Simulation summary

Al2Pd9Sn [P4/mmm] by r2SCAN => plasma frequency 4.10 eV, rms Fermi velocity 3.64 ×10⁵ m/s, resistivity times mean free path 12.4 ×10⁻¹⁶ Ω m², lowest plasma frequency 3.82 eV, highest plasma frequency 4.23 eV, resistivity times mean free path along best axis 12.2 ×10⁻¹⁶ Ω m²
Pt4Rh4V [I4/mmm] by r2SCAN => plasma frequency 5.39 eV, rms Fermi velocity 4.69 ×10⁵ m/s, resistivity times mean free path 8.47 ×10⁻¹⁶ Ω m², lowest plasma frequency 5.27 eV, highest plasma frequency 5.61 eV, resistivity times mean free path along best axis 7.77 ×10⁻¹⁶ Ω m²
Ba2Ga3Rh [P6_3/mmc] by r2SCAN => plasma frequency 3.45 eV, rms Fermi velocity 4.27 ×10⁵ m/s, resistivity times mean free path 19.0 ×10⁻¹⁶ Ω m², lowest plasma frequency 3.43 eV, highest plasma frequency 3.49 eV, resistivity times mean free path along best axis 18.2 ×10⁻¹⁶ Ω m²
Ca2Au3GaGe4 [P-4m2] by r2SCAN => plasma frequency 4.27 eV, rms Fermi velocity 7.92 ×10⁵ m/s, resistivity times mean free path 22.9 ×10⁻¹⁶ Ω m², lowest plasma frequency 2.52 eV, highest plasma frequency 4.91 eV, resistivity times mean free path along best axis 18.1 ×10⁻¹⁶ Ω m²